Computed values

When Ba$_{3}$Pd$_{3}$Zn$_{3}$Ga$_{2}$Si (Cm) is calculated with HSE06 (remark: doubtful), the mixing enthalpy with respect to R3m BaPdZnGa and R3m BaPdZnSi is 4.177 meV per atom.